Calculated properties

With the study of a defect in HSE06 (with r2SCAN's lattice and size correction), we obtain for the H_i defect in AgHg2AlS4 (silver mercury aluminum sulfide) (I-42m) a formation energy of interstitial H⁺ at the valence-band top, from H2 gas, by HSE06 of -0.18 eV.